DFT results

Crystal  Symmetry  System  Functional  Remark  Result  observed
Sc6Ni16Si7  Fm-3m  -  r2SCAN  -  elastic constant C11 306 GPa; elastic constant C12 110 GPa; elastic constant C44 88.0 GPa  -
BaSnO3  P21/c  -  r2SCAN  -  bulk elastic modulus 106 GPa  BaSnO3 (cubic, Pm-3m): bulk modulus 146 GPa (ceramic)
ZrTiSnO6  P4_2nm  -  r2SCAN  -  maximum longitudinal piezoelectric stress coefficient 0.43 C m⁻²; maximum longitudinal piezoelectric strain coefficient 1.2 pC/N; maximum piezoelectric strain constant in shear 2.0 pC/N; magnitude of the hydrostatic piezoelectric coefficient dh 2.3 pC/N; maximum longitudinal g coefficient 3.5 mV m/N; max. thickness-mode k² 0.1 %  -
diopside (CaMgSi2O6)  -  calculated at 300 K  r2SCAN  -  κ_lat 7.7 W/m-K; monoisotopic lattice thermal conductivity 7.8 W/m-K; lattice thermal conductivity κL for 100 nm grains 5.6 W/m-K; lattice heat diffusivity 3.1 mm²/s; volumetric heat capacity at constant volume 2.50 MJ/(m³ K); heat-capacity-weighted relative anharmonic linewidth (% of phonon frequency) 1.2  thermal conductivity 5.02 W/(m K) (diopside)
BiInSe  Pnma  -  r2SCAN+rVV10  -  VB1–VB2 splitting 0.00 eV  -
C14H20Co3N22O10  P-1  -  r2SCAN+rVV10  -  electron effective mass at 10° from the b axis 41 m0  -
Sc4W2Sn3C3  C2/c  -  r2SCAN  -  density of states at the Fermi level 0.24 per eV per atom  -
CuCd2InS4  I-42m  -  HSE06  -  computed energy gap 1.5 eV  -
KBePO4  Pna2_1  -  r2SCAN  signs depend on the cell's orientation  frequency-doubling coefficient d32 0.55 pm/V; frequency-doubling coefficient d33 -0.45 pm/V; frequency-doubling coefficient d31 0.00 pm/V  -
BaP4Te2  Pnma  (101) surface, ending in half a plane of Te over Ba  r2SCAN+rVV10  -  surface LUMO depth below the bulk conduction band minimum 0.16 eV; tensile surface stress τ averaged over in-plane directions 0.5 N/m  -
ordered FeTe0.75S0.25  P4mm  -  r2SCAN+rVV10  -  effective mass of electrons in the (001) plane 2.5 m0; electron m* (∥ c) 6.6 m0  -
Bi3Th4PaO15  R3m  (10-14) surface plane  r2SCAN  -  surface energy σ 0.9 J/m2  -
sillenite Bi12TiO20  -  V(Ti) defect  r2SCAN with HSE06 band edges  further charges may be stable  number of unpaired electrons per defect of charge +1 1; number of unpaired electrons per defect of charge -4 0.00  -
antiperovskite Ca3SnO  Pm-3m  -  HSE06  -  computed energy gap 0.4 eV  -
Bi4CoFe3O12  P1  -  r2SCAN+U shifted to the HSE06 gap  -  index of refraction at 589 nm along a principal axis tilted 33° from a 2.54; refractive index for 589 nm light polarised at an angle of 45° to the b-axis 2.63; n (λ = 589 nm, E along another direction 45° from b) 2.72  -
La3Ga4Cl  I4/mcm  -  r2SCAN+SOC  -  near-Fermi-level density of states (DOS, window half-width ≈ 0.4 eV) 0.348 states/eV per atom  -